Calculations on rhombohedral PtZr₂S₃Se₃ (space group R3) with MACE-MPA-0+D3(BJ) (machine-learned potential) yield a conventional cell volume (hexagonal axes) of 606.6 Å³ and a number of atoms in the cell of 27.

Calculations on orthorhombic strontium iridium germanide (SrIrGe₃) (space group Fmm2) with SG4 yield a conventional cell volume of 396.3 Å³ and a number of formula units Z of 4.

Calculations on B2 InRh with MACE-MPA-0 (machine-learned potential) yield a conventional cell volume (2 atoms) of 33.95 Å³ and a volume per atom of 16.97 Å³.

With DFT-PBEsol, we obtain for rhombohedral TlAlPAs (space group R3m) a conventional cell volume (hexagonal axes) of 298.5 Å³, a number of atoms in the cell of 12 and a volume per atom of 24.87 Å³.

Calculations on tetragonal cesium lithium telluride (CsLiTe) (space group P4/nmm) with r2SCANh yield a conventional cell volume of 212.6 Å³ and a number of atoms in the cell of 6.

With r2SCAN+rVV10, we obtain for Cs3Er3US8 (space group R-3m) a conventional cell volume (hexagonal axes, 45 atoms) of 1342 Å³.

With DFT-r2SCAN, we obtain for Ca2MoWO8 (space group P2/c) a conventional cell volume of 313.3 Å³ and a number of formula units Z of 2.

Calculations on In2Sb2Se3Te3 (space group Cm) with PBE+D3(BJ) yield a conventional cell volume (20 atoms) of 567.3 Å³.

Calculations on cubic Zn₄TeS₃ (space group P4̄3m) with DFT-PBE yield a conventional cell volume (8 atoms) of 178.8 Å³.

Calculations on tetragonal ZnIn₂GeAs₄ (space group I4̄2m) with DFT-r2SCAN yield a conventional cell volume of 407.5 Å³ and a number of atoms in the cell of 16.

Calculations on tetragonal Ba₂Sc₂Ge₂O (space group I4/mmm) with r2SCAN+rVV10 yield a conventional cell volume of 342.2 Å³ and a number of formula units Z of 2.

With SevenNet-l3i5 (machine-learned potential), we obtain for tetragonal lithium gold fluoride (LiAuF₄) (space group I4/mcm) a conventional cell volume of 303.1 Å³ and a number of formula units Z of 4.